Computed values

With DFT (r2SCAN), we obtain for amorphous Ti₅₅Si₂₀N₂₅ (remark: a learned potential made the glass) a states at Fermi level of 0.53 per eV per atom and a bare Sommerfeld coefficient of 1.6 ×10⁻⁴ k_B/K per atom.
With r2SCAN+rVV10, we obtain for cubic At₆Cs₂LiYb in Fm3̄m, #225 a states at Fermi level of 1.04 per eV per atom, an unenhanced Sommerfeld coefficient of 24.5 mJ/(mol K²) and a density of 6.32 g/cm³.
With DFT (r2SCAN), we obtain for amorphous Ta₃₈Ni₂₆W₁₄B₂₂ (remark: a learned potential made the glass) a states at Fermi level of 0.60 per eV per atom and a bare Sommerfeld coefficient of 1.7 ×10⁻⁴ k_B/K per atom.
With DFT (r2SCAN), we obtain for amorphous Ni₃₄Zr₂₅Ti₂₄P₁₇ (remark: a learned potential made the glass) a states at Fermi level of 0.77 per eV per atom and a bare Sommerfeld coefficient of 2.2 ×10⁻⁴ k_B/K per atom.
With r2SCAN+U+rVV10, we obtain for monoclinic Cu₂I₆Np in C2/m, #12 a states at Fermi level of 0.47 per eV per atom, an unenhanced Sommerfeld coefficient of 9.99 mJ/(mol K²), a density of 5.55 g/cm³ and a formation energy with spin-orbit coupling of -0.722 eV/atom.
Calculations on amorphous Cu67W33 with DFT (r2SCAN) (remark: a learned potential made the glass; the alloy has partly unmixed; some cells are partly ordered) yield a states at Fermi level of 0.49 per eV per atom and a bare Sommerfeld coefficient of 1.4 ×10⁻⁴ k_B/K per atom.
With DFT (r2SCAN), we obtain for amorphous Hf₇₀Cu₃₀ (remark: a learned potential made the glass) a states at Fermi level of 0.86 per eV per atom and a bare Sommerfeld coefficient of 2.4 ×10⁻⁴ k_B/K per atom.
With DFT (r2SCAN), we obtain for amorphous W₈₀La₂₀ (remark: a learned potential made the glass; the alloy has partly unmixed) a states at Fermi level of 0.85 per eV per atom and a bare Sommerfeld coefficient of 2.4 ×10⁻⁴ k_B/K per atom.
Calculations on Dy6FeSb2 in P-62m with r2SCAN+rVV10 yield a states at Fermi level of 0.76 per eV per atom, an unenhanced Sommerfeld coefficient of 16.20 mJ/(mol K²), a density of 8.87 g/cm³, a net moment without 4f moments of 0.31 μB per formula unit and a formation energy with spin-orbit coupling of -0.652 eV/atom.
Calculations on amorphous Cu₃₁Zr₂₇Zn₂₆Si₁₆ with DFT (r2SCAN) (remark: a learned potential made the glass; some cells are partly ordered) yield a states at Fermi level of 0.46 per eV per atom and a bare Sommerfeld coefficient of 1.3 ×10⁻⁴ k_B/K per atom.
With DFT (r2SCAN), we obtain for amorphous Mg₆₁Ta₃₂Ni₇ (remark: a learned potential made the glass; the alloy has partly unmixed; some cells are partly ordered) a states at Fermi level of 0.56 per eV per atom and a bare Sommerfeld coefficient of 1.6 ×10⁻⁴ k_B/K per atom.
With DFT (r2SCAN), we obtain for amorphous Al₉₀La₁₀ (remark: a learned potential made the glass) a states at Fermi level of 0.41 per eV per atom and a bare Sommerfeld coefficient of 1.18 ×10⁻⁴ k_B/K per atom.